Calculated properties

AlAs (aluminum arsenide) was studied in r²SCAN, where its mean longitudinal polar phonon equals 49 meV.
Within r²SCAN, CuGaAl$_4$Se$_8$ (copper gallium aluminum selenide) (space group P$\bar{4}$2m, tetragonal) (remark: without LO-TO splitting) is found to have a highest zone-center phonon frequency of 423 cm⁻¹.